Task: estimate the hybrid DFT (HSE06) result for Ga11Ge16Sb12Se61 glass (remark: a learned potential made the glass).
Answer: calculated E_g (without band tails) 2.104 eV